DFT results

Formula; Symmetry; System; Theory; Remark; Result; lab value
Mg32OTe31; P-43m; -; r²SCAN+rVV10; -; calculated band gap 2.2 eV; -
Rb3MnSc2Se6; C2/m; -; r²SCAN+rVV10; -; net moment 0.0 μB per atom; -
CuPN2; I-42d; conduction electrons; PBEsol on HSE06 bands with spin–orbit coupling; -; "drift mobility at 300 K (a) 740 cm²/(V s); drift mobility at 300 K (c) 620 cm²/(V s)"; -
cubic GaAs(110) grown on cubic ZnSe(110); -; -; HSE06; this method missed its lab check; conduction offset (film less substrate) 0.01 eV; "the interface of GaAs with ZnSe: conduction band offset = 150 meV (ZnSe's edge is the higher, film, MBE ZnSe on n-type GaAs; varies with growth conditions, tunable pump photoreflectance)"